## NaCuAl2Te4 (I-42m, no. 121), element: Cu
r²SCAN+rVV10, harmonic results
ratio of the lowest phonon gap's upper edge to its lower (1 if there is no gap) by r2SCAN: 1.11
zero-point energy by r2SCAN: 29.1 meV per atom
vibrational entropy at 298 K by r2SCAN: 308.8 J/(mol K)
mean frequency of Cu's vibrations by r2SCAN: 114 cm⁻¹
mean force constant of Cu by r2SCAN: 57 N/m
root-mean-square displacement of Cu along one axis at 0 K by r2SCAN: 0.0558 Å

## LaY2MgN (P4/mmm, no. 123)
r2SCAN results
energy above hull: 73 meV/atom
cohesive energy: 4.50 eV/atom
states at Fermi level: 0.74 per eV per atom
unenhanced Sommerfeld coefficient: 8.75 mJ/(mol K²)
density: 4.76 g/cm³

## Y2MgAu4Al3 (P-4m2, no. 115)
r2SCAN results
energy above hull: 44 meV/atom
cohesive energy: 4.18 eV/atom
states at Fermi level: 0.49 per eV per atom
unenhanced Sommerfeld coefficient: 11.5 mJ/(mol K²)
density: 8.90 g/cm³
formation energy with spin-orbit coupling: -0.769 eV/atom

## Ba3Al2Si4 (C2/m, no. 12)
r2SCAN results
energy above hull: 18 meV/atom
cohesive energy: 4.00 eV/atom
states at Fermi level: 0.05 per eV per atom
unenhanced Sommerfeld coefficient: 1.17 mJ/(mol K²)
density: 4.08 g/cm³

## SrCuZn (C2/m, no. 12)
r2SCAN results
energy above hull: 36 meV/atom
cohesive energy: 2.52 eV/atom
states at Fermi level: 0.58 per eV per atom
unenhanced Sommerfeld coefficient: 4.11 mJ/(mol K²)
density: 5.30 g/cm³

## SrIr3Ga2 (P6/mmm)
r2SCAN results
energy above hull: 12 meV/atom
cohesive energy: 5.36 eV/atom
states at Fermi level: 0.55 per eV per atom
unenhanced Sommerfeld coefficient: 7.74 mJ/(mol K²)
density: 12.55 g/cm³
formation energy with spin-orbit coupling: -0.534 eV/atom

## Ba2Pt3AgSi4 (P-4m2, no. 115)
r2SCAN results
energy above hull: 149 meV/atom
cohesive energy: 4.97 eV/atom
states at Fermi level: 0.49 per eV per atom
unenhanced Sommerfeld coefficient: 11.6 mJ/(mol K²)
density: 8.96 g/cm³
formation energy with spin-orbit coupling: -0.698 eV/atom

## ZrNi2Si2 (I4/mmm, no. 139)
PBEsol results
lowest optical phonon at the zone centre (negative if imaginary): 171.6 cm⁻¹
mean linear thermal expansion coefficient at 300 K: 8.511 10⁻⁶/K
mean Grüneisen parameter at 300 K: 1.728
heat capacity at constant pressure at 300 K: 111.60 J/(mol K)
entropy at 298.15 K: 124.25 J/(mol K)